Computed values

1. HfLiPtTl [F-43m]: LAK directionally averaged hole effective mass (harmonic mean) 0.447 mₑ
2. AuBa4Sr2 [C2/m]: DFT (r2SCAN) electric field gradient Vzz at Sr -4.40 ×10²¹ V/m², strontium electric field gradient (EFG) asymmetry parameter 0.06, absolute value of eQV_zz/h at the strontium nucleus 32.5 MHz, max. NQR freq. (Sr) 5.41 MHz
3. HgO8Tc2 [P-3m1]: r2SCAN+rVV10 convex hull distance ΔE_hull 0.0 meV per atom, cohesive energy of the solid 4.62 eV per atom, D_calc 5.31 g/cm^3, ΔEf with SOC -1.261 eV per atom
4. erbium tantalate [C2/c]: hybrid DFT (HSE06) (remark: 4f levels left out) computed E_gap 5.75 eV
5. amorphous La41Al28Hf17Si14 oxide: r2SCAN+rVV10 (remark: a learned potential made the glass) harmonic specific heat at 500 K 0.464 J/(g K), harmonic specific heat at 600 K 0.481 J/(g K)
6. CaCuGe3Sr [Fmmm]: DFT (r2SCAN) nearest-neighbour bond length d(Cu–Ge) 2.32 Å, nearest-neighbour bond length d(Ca–Ge) 3.26 Å, nearest-neighbour bond length d(Sr–Ge) 3.32 Å
7. HfZr [P-6m2], (21-30) surface: DFT (r2SCAN) surface energy 1.93 J/m2
8. Cs3Pr2SmTe6 [C2/m]: r2SCAN+rVV10 mh* along a 0.42 mₑ, hole effective mass along b 0.42 mₑ, hole effective mass mh* normal to the (001) plane 2.5 mₑ
9. C2Ga2Mo3Zr [P3m1]: DFT-PBEsol bulk modulus 191 GPa
10. Ge2LaRu2Sr [P4mm]: DFT-PBEsol atomic volume 22.0 A^3/atom
11. CsCl-type MnRh, (110)-plane biaxial strain: +1.6%: r2SCAN+rVV10 density of states N(E) averaged over approximately EF ± 0.2 eV 0.885 states/eV per atom, mean Fermi speed 3.819 10⁵ m/s, spin polarisation near the Fermi level 66.00 %, maximum atom-resolved spin moment 3.733 μ_B, strain energy per atom 7.372 meV per atom, half-trace of the in-plane stress tensor (compression negative) 5.037 GPa; vs lab value: unstrained MnRh (tetragonal CuAu (L1_0) type, P4/mmm): ordered moment 2.3 μB (for Mn, 77 K, neutron diffraction)
12. Cl18Nb6RbY [R3]: r2SCAN+rVV10 electric field gradient Vzz at Rb 0.45 ×10²¹ V/m², rubidium electric field gradient (EFG) asymmetry parameter 0.00, absolute value of eQV_zz/h at the rubidium nucleus 1.45 MHz, max. NQR freq. (Rb) 0.726 MHz, electric field gradient Vzz at Y -0.60 ×10²¹ V/m², yttrium electric field gradient (EFG) asymmetry parameter 0.00
13. Ga2MgN4Si [I-42m], magnesium vacancy (V_{Mg}): r2SCAN with HSE06 band edges (remark: further charges may be stable) zero-phonon transition energy for electron capture by the q = -1 defect 2.12 eV, relaxation energy for electron capture in charge state -1 0.69 eV, avg. phonon energy (e⁻ capture at q = -1) 73 meV, lower bound on the HR factor for electron capture at charge -1 9.5, configuration-coordinate crossing-point barrier for electron capture by the -1 charge state 0.73 eV, Eem (radiative e⁻ capture, initial charge -1) 1.42 eV
14. FeIrMgNb [F-43m]: r2SCAN+SOC MAE per unit volume -6.16 MJ/m³, anisotropy energy E_ani -2.3 meV per magnetic atom
15. Ba2Fe(BO3)2 [P-1]: r2SCAN+U and HSE06 clamped-ion dielectric permittivity ε(∞) 3.34, ionic contribution to the dielectric constant 8.32, optical index n 1.83, birefringence δ 0.110, below-bandgap Fresnel reflectance 0.086, αe 14.8 Å³ per formula unit
16. sulphur hexafluoride [C2/m]: hybrid DFT (HSE06) computed E_gap 9.20 eV